With GGA-PBEsol, we obtain for Mn<sub>2</sub>FeAl<sub>3</sub>(110) surface [P4/mmm] (film 6.0 angstroms in thickness) a net magnetic moment μ of 1.11 μB/atom.

With r²SCAN, we obtain for PdHf<sub>2</sub>O<sub>5</sub> [P1] a net magnetic moment μ of 0.00 μB/atom.

Calculations on NiPd<sub>2</sub>O<sub>3</sub> [Pnma] with r²SCAN yield a net magnetic moment μ of 0.00 μB/atom.

Calculations on CaCe<sub>2</sub>Se<sub>2</sub>F<sub>4</sub> [I4/mmm] with r²SCAN yield a net magnetic moment μ of 0.00 μB/atom.

With r2SCAN+rVV10, we obtain for TlAuPaTe<sub>3</sub> [P2<sub>1</sub>/m] a net magnetic moment μ of 0.00 μB/atom.

With LDA, we obtain for CoPt2Pd2 [I4mm] (on the lattice of CoPt2Ni2) a net magnetic moment μ of 0.45 μB/atom.

With r²SCAN, we obtain for Ni<sub>2</sub>Th<sub>7</sub>N<sub>5</sub> [Cmmm] a net magnetic moment μ of 0.00 μB/atom.

With WC, we obtain for VPd<sub>2</sub>Pt [P4/mmm] a net magnetic moment μ of 0.30 μB/atom.